According to r2SCAN+U, TiOF (P2/m) has a modulus of rigidity (G) of 78.1 GPa, a Young modulus of 204 GPa, a Poisson coefficient of 0.31, a mass per unit volume of 4.13 g/cm³, a hydrostatic bulk modulus of 175 GPa and an elastic anisotropy (universal index) of 2.7. Experimentally, TiOF (rutile, P42/mnm) has a density of 4.22 g/cm³ (X-ray density, X-ray cell).

At the r2SCAN+rVV10 level, Mn₆GePo₄ (I4/mmm, no. 139) shows a modulus of rigidity (G) of 17 GPa and a Young modulus of 41 GPa.

At the r2SCAN meta-GGA level, BaZn (Pm-3m) shows a modulus of rigidity (G) of 15.7 GPa, a Young modulus of 38.4 GPa, a Poisson coefficient of 0.22, a mass per unit volume of 4.96 g/cm³, a hydrostatic bulk modulus of 23.0 GPa and an elastic anisotropy (universal index) of 0.12.

At the r2SCAN meta-GGA level, Ba2Ca3Si7 (P-62m) shows a modulus of rigidity (G) of 37.5 GPa, a Young modulus of 91.7 GPa, a Poisson coefficient of 0.22, a mass per unit volume of 3.31 g/cm³, a hydrostatic bulk modulus of 54.8 GPa and an elastic anisotropy (universal index) of 0.06.

According to r2SCAN meta-GGA, TiZnGa (P-6m2) has a modulus of rigidity (G) of 87.4 GPa, a Young modulus of 212 GPa, a Poisson coefficient of 0.21, a mass per unit volume of 6.73 g/cm³, a hydrostatic bulk modulus of 123 GPa and an elastic anisotropy (universal index) of 0.05.

According to r2SCAN meta-GGA, Pd3AuGa4 (R3) has a modulus of rigidity (G) of 55.1 GPa, a Young modulus of 146 GPa, a Poisson coefficient of 0.32, a mass per unit volume of 10.8 g/cm³, a hydrostatic bulk modulus of 138 GPa and an elastic anisotropy (universal index) of 0.06.

At the r2SCAN meta-GGA level, Si3As4 (P-43m) shows a modulus of rigidity (G) of 46.4 GPa, a Young modulus of 113 GPa, a Poisson coefficient of 0.21, a mass per unit volume of 4.22 g/cm³, a hydrostatic bulk modulus of 65.8 GPa and an elastic anisotropy (universal index) of 0.36.

At the r2SCAN meta-GGA level, La₄As₃O₄ (Amm2, no. 38) shows a modulus of rigidity (G) of 38.1 GPa, a Young modulus of 97.4 GPa, a Poisson coefficient of 0.28, a mass per unit volume of 5.95 g/cm³, a hydrostatic bulk modulus of 72.2 GPa and an elastic anisotropy (universal index) of 0.44.